Computed values

crystal  symmetry  functional  computed minimum direct energy gap [eV]  expt.
wurtzite AlP  #186  HSE06 hybrid DFT  3.24  AlP (F-43m): smallest direct gap 3.6 eV (298 K, at zone centre)